Computed values

compound, theory, remark, barrier height for holes going from the film to the substrate [eV], barrier height for electrons going from the substrate to the film [eV]
InBr(110)/BiO2(11-1) interface, r²SCAN+rVV10 with HSE06 band edges, -, 2.40, 1.40
P63/mmc AgAlO2(11-20) on R-3m RbSmSe2(10-14), r²SCAN+rVV10 with HSE06 band edges, 4f levels left out, -1.45, -1.09
"BaWO4(101)/Bi2Se3(0001) interface, fit 2", r²SCAN+rVV10 with HSE06 band edges, -, -0.991, 5.00
InP(110)/cubic CdSe(110) interface, r²SCAN+rVV10 with HSE06 band edges, -, 0.36, 0.35